With DFT-PBEsol, we obtain for NaAgC2 in #131 a cell volume (Z = 2) of 169.9 Å³.
Calculations on La2InScO6 in #146 with DFT-PBEsol yield a cell volume (hexagonal axes) of 411.1 Å³ and a number of atoms in the cell of 30.
With DFT-PBE, we obtain for Au3Cu3Sn2 in R-3m a cell volume (hexagonal axes) of 416.4 Å³ and a number of formula units Z of 3.
Calculations on NiCu in P-6m2 with DFT-PBEsol yield a conventional cell volume (2 atoms) of 21.60 Å³.
Calculations on Ca2ScTaO6 in #123 with r²SCAN+D3(BJ)-ATM yield a unit cell volume of 127.8 Å³ and a number of atoms in the cell of 10.
Calculations on AuSbSSe in #38 with CHGNet 0.3.0 (machine-learned potential) yield a unit cell volume of 180.1 Å³, a number of formula units Z of 2 and a volume per atom of 22.51 Å³.
Calculations on CdZnTe2 in #26 with PET-OMat-S (machine-learned potential) yield a conventional cell volume of 262.4 Å³, a number of atoms in the cell of 8 and a volume per atom of 32.80 Å³.
Calculations on CaHfN2 in #166 with DFT-HSE06 yield a unit cell volume (hexagonal axes) of 155.9 Å³ and a number of atoms in the cell of 12.
Calculations on FeNiB2 in #38 with DFT-r2SCAN yield a conventional cell volume (8 atoms) of 63.68 Å³.
Calculations on Ba2HfO4 in #139 with PET-OMat-S (machine-learned potential) yield a conventional cell volume of 239.4 Å³ and a number of formula units Z of 2.
Calculations on InGa2Al2N5 in #8 with PET-MAD-S 1.6+D3(BJ) (machine-learned potential) yield a conventional cell volume of 232.1 Å³ and a number of formula units Z of 2.
Calculations on orthorhombic MgGeN2 with r²SCAN+rVV10 yield a volume of the unit cell of 186.7 Å³ and a number of atoms in the cell of 16.
Calculations on Zn3HgSe4 in #160 with PET-OMAD-S (machine-learned potential) yield a cell volume (hexagonal axes) of 572.9 Å³, a number of atoms in the cell of 24 and a volume per atom of 23.87 Å³.
With MACE-MPA-0 (machine-learned potential), we obtain for MnCu5Sb in #123 a unit cell volume (7 atoms) of 104.7 Å³.
With DFT-r2SCAN, we obtain for CaO6 in Ccce a cell volume (28 atoms) of 341.0 Å³.
Calculations on CsCoAsO4 in #33 with PBE+U yield a unit-cell volume (28 atoms) of 531.7 Å³.